Simulation summary

We ran r2SCAN on FeAlGe [P4/nmm] and found that its E_hull is 64 meV/atom, its cohesion energy is 4.14 eV/atom, its DOS at EF is 0.25 per eV per atom, its Sommerfeld parameter γ from the bare DOS at EF is 1.74 mJ/(mol K²) and its volumetric mass density is 5.92 g/cm^3.
When IrAgO4 [P-1, triclinic] is calculated with r2SCAN, the E_hull is 93 meV/atom, the cohesion energy is 4.02 eV/atom, the DOS at EF is 0.28 per eV per atom, the Sommerfeld parameter γ from the bare DOS at EF is 3.90 mJ/(mol K²), the volumetric mass density is 8.03 g/cm^3 and the SOC-corrected formation energy is -0.478 eV/atom.
When OsDyB4 [Pbam, orthorhombic] is calculated with r2SCAN (remark: 4f levels left out), the E_hull is 0.0 meV/atom, the DOS at EF is 0.13 per eV per atom, the Sommerfeld parameter γ from the bare DOS at EF is 1.92 mJ/(mol K²), the volumetric mass density is 10.77 g/cm^3 and the SOC-corrected formation energy is -0.646 eV/atom.
When PtCo2S4 [Fd-3m, cubic] is calculated with r2SCAN, the E_hull is 73 meV/atom, the cohesion energy is 4.31 eV/atom, the DOS at EF is 0.45 per eV per atom, the Sommerfeld parameter γ from the bare DOS at EF is 7.49 mJ/(mol K²), the volumetric mass density is 6.82 g/cm^3 and the SOC-corrected formation energy is -0.452 eV/atom.
We ran r2SCAN on Y4Pd15In [P4/mmm] and found that its E_hull is 7 meV/atom, its cohesion energy is 4.82 eV/atom, its DOS at EF is 0.46 per eV per atom, its Sommerfeld parameter γ from the bare DOS at EF is 21.8 mJ/(mol K²) and its volumetric mass density is 10.13 g/cm^3.
When MoNi6Rh [Fmmm] is calculated with r2SCAN, the E_hull is 88 meV/atom, the cohesion energy is 4.85 eV/atom, the DOS at EF is 0.90 per eV per atom, the Sommerfeld parameter γ from the bare DOS at EF is 16.96 mJ/(mol K²) and the volumetric mass density is 9.98 g/cm^3.
When TlPdGd [P-62m, hexagonal] is calculated with r2SCAN, the E_hull is 0.0 meV/atom, the cohesion energy is 4.09 eV/atom, the DOS at EF is 0.54 per eV per atom, the Sommerfeld parameter γ from the bare DOS at EF is 3.84 mJ/(mol K²), the volumetric mass density is 11.45 g/cm^3 and the SOC-corrected formation energy is -0.720 eV/atom.
When Mg3Ga [P63/mmc] is calculated with r2SCAN, the E_hull is 36 meV/atom, the cohesion energy is 2.08 eV/atom, the DOS at EF is 0.42 per eV per atom, the Sommerfeld parameter γ from the bare DOS at EF is 3.96 mJ/(mol K²) and the volumetric mass density is 2.96 g/cm^3.
We ran r2SCAN on Al3Ni2Mg [P4/mmm, tetragonal] and found that its E_hull is 105 meV/atom, its cohesion energy is 4.06 eV/atom, its DOS at EF is 0.35 per eV per atom, its Sommerfeld parameter γ from the bare DOS at EF is 4.98 mJ/(mol K²) and its volumetric mass density is 4.41 g/cm^3.
When AuCu3La2 [Fmmm, orthorhombic] is calculated with r2SCAN, the E_hull is 12 meV/atom, the cohesion energy is 4.23 eV/atom, the DOS at EF is 0.58 per eV per atom, the Sommerfeld parameter γ from the bare DOS at EF is 8.22 mJ/(mol K²), the volumetric mass density is 8.50 g/cm^3 and the SOC-corrected formation energy is -0.410 eV/atom.
When La6Si2AsI3 [C2/m, monoclinic] is calculated with r2SCAN+rVV10, the E_hull is 0.0 meV/atom, the cohesion energy is 4.89 eV/atom, the DOS at EF is 0.47 per eV per atom, the Sommerfeld parameter γ from the bare DOS at EF is 13.4 mJ/(mol K²), the volumetric mass density is 5.71 g/cm^3 and the SOC-corrected formation energy is -1.347 eV/atom.
When Hf6GeAs3P2 [C2/m, monoclinic] is calculated with r2SCAN, the E_hull is 80 meV/atom, the cohesion energy is 5.92 eV/atom, the DOS at EF is 0.35 per eV per atom, the Sommerfeld parameter γ from the bare DOS at EF is 10.0 mJ/(mol K²), the volumetric mass density is 10.37 g/cm^3 and the SOC-corrected formation energy is -1.127 eV/atom.
We ran r2SCAN+rVV10 on Ni2WSe4 [I-42m] and found that its E_hull is 133 meV/atom, its cohesion energy is 4.48 eV/atom, its DOS at EF is 0.58 per eV per atom, its Sommerfeld parameter γ from the bare DOS at EF is 9.52 mJ/(mol K²), its volumetric mass density is 6.48 g/cm^3 and its SOC-corrected formation energy is -0.328 eV/atom.
When GaInAu2La [P4/nmm, tetragonal] is calculated with r2SCAN, the E_hull is 39 meV/atom, the cohesion energy is 3.89 eV/atom, the DOS at EF is 0.56 per eV per atom, the Sommerfeld parameter γ from the bare DOS at EF is 6.60 mJ/(mol K²), the volumetric mass density is 10.54 g/cm^3 and the SOC-corrected formation energy is -0.712 eV/atom.
When MnLiNaSe3 [P21/m, monoclinic] is calculated with r2SCAN, the E_hull is 75 meV/atom, the cohesion energy is 3.20 eV/atom, the DOS at EF is 0.12 per eV per atom, the Sommerfeld parameter γ from the bare DOS at EF is 1.74 mJ/(mol K²) and the volumetric mass density is 4.29 g/cm^3.
When Rh4GdB4 [P42/nmc, tetragonal] is calculated with r2SCAN, the E_hull is 25 meV/atom, the cohesion energy is 6.23 eV/atom, the DOS at EF is 0.49 per eV per atom, the Sommerfeld parameter γ from the bare DOS at EF is 10.35 mJ/(mol K²) and the volumetric mass density is 9.66 g/cm^3.
We ran r2SCAN+rVV10 on VNb3Te8 [P-6m2, hexagonal] and found that its E_hull is 38 meV/atom, its cohesion energy is 4.28 eV/atom, its DOS at EF is 0.41 per eV per atom, its Sommerfeld parameter γ from the bare DOS at EF is 11.8 mJ/(mol K²), its volumetric mass density is 6.91 g/cm^3 and its SOC-corrected formation energy is -0.504 eV/atom.
We ran r2SCAN on InAu6Mn2 [C2/m, monoclinic] and found that its E_hull is 42 meV/atom, its cohesion energy is 3.49 eV/atom, its DOS at EF is 0.36 per eV per atom, its Sommerfeld parameter γ from the bare DOS at EF is 7.65 mJ/(mol K²), its volumetric mass density is 14.73 g/cm^3 and its SOC-corrected formation energy is -0.233 eV/atom.
We ran r2SCAN on Pd3IrLa6 [P21/c, monoclinic] and found that its E_hull is 53 meV/atom, its cohesion energy is 4.97 eV/atom, its DOS at EF is 0.85 per eV per atom, its Sommerfeld parameter γ from the bare DOS at EF is 20.1 mJ/(mol K²), its volumetric mass density is 7.36 g/cm^3 and its SOC-corrected formation energy is -0.660 eV/atom.
We ran r2SCAN on RuScAs [Ima2, orthorhombic] and found that its E_hull is 0.0 meV/atom, its cohesion energy is 5.47 eV/atom, its DOS at EF is 0.34 per eV per atom, its Sommerfeld parameter γ from the bare DOS at EF is 2.40 mJ/(mol K²) and its volumetric mass density is 7.59 g/cm^3.
When La4SnCSb [Cmcm] is calculated with r2SCAN, the E_hull is 54 meV/atom, the cohesion energy is 4.99 eV/atom, the DOS at EF is 0.52 per eV per atom, the Sommerfeld parameter γ from the bare DOS at EF is 8.61 mJ/(mol K²), the volumetric mass density is 6.12 g/cm^3 and the SOC-corrected formation energy is -0.827 eV/atom.
When AlZrRu2 [P4/mmm, tetragonal] is calculated with r2SCAN, the E_hull is 29 meV/atom, the cohesion energy is 6.18 eV/atom, the DOS at EF is 0.47 per eV per atom, the Sommerfeld parameter γ from the bare DOS at EF is 4.40 mJ/(mol K²) and the volumetric mass density is 8.67 g/cm^3.
When InAu8 [I4/mmm, tetragonal] is calculated with r2SCAN, the E_hull is 3 meV/atom, the cohesion energy is 3.37 eV/atom, the DOS at EF is 0.28 per eV per atom, the Sommerfeld parameter γ from the bare DOS at EF is 6.03 mJ/(mol K²), the volumetric mass density is 17.43 g/cm^3 and the SOC-corrected formation energy is -0.058 eV/atom.
We ran r2SCAN on Pd2Mg5La [Immm, orthorhombic] and found that its E_hull is 23 meV/atom, its cohesion energy is 3.04 eV/atom, its DOS at EF is 0.57 per eV per atom, its Sommerfeld parameter γ from the bare DOS at EF is 10.72 mJ/(mol K²) and its volumetric mass density is 4.45 g/cm^3.